RPA@r2SCAN gives TaAu2 (space group Immm) a heat of formation of -0.05 eV per atom.
DFT-r2SCAN predicts that Sc6RuGa5 (space group Cmmm) has a heat of formation of -0.68 eV per atom.
DFT-r2SCAN gives Sc6MgSb2 (space group P-62m) a heat of formation of -0.51 eV per atom.
r2SCAN+rVV10 gives LaMnInS3 (space group P21/m) a heat of formation of -1.48 eV per atom.
DFT-r2SCAN gives Ca2AgAu3Ga4 (space group P-4m2) a heat of formation of -0.55 eV per atom.
DFT-r2SCAN gives OsIrAl2 (space group Fm-3m) a heat of formation of -0.79 eV per atom.
r2SCAN+rVV10 gives dimorphite (As4S3) (space group Pnma) a heat of formation of -0.12 eV per atom.
PET-MAD-S 1.6 (machine-learned potential) predicts that Hf3Zr3C (space group P1) has a heat of formation of -0.28 eV per atom.